[r2SCAN meta-GGA] monoclinic Li₂V₂O₅F₂ (#9): effective mass of holes at 13° to the c-axis = 1.5 m0, hole effective mass at 13° from the normal to the bc plane = 3.8 m0, hole effective mass along the b axis = 15 m0
[r2SCAN meta-GGA] triclinic KRhAs₂O₇ (#2): effective hole mass along a direction 16 degrees from the crystallographic b axis = 3.0 m0, hole effective mass at 19 degrees from the direction perpendicular to the ab plane = 6.4 m0, effective mass of holes at 22° to the a-axis = 15 m0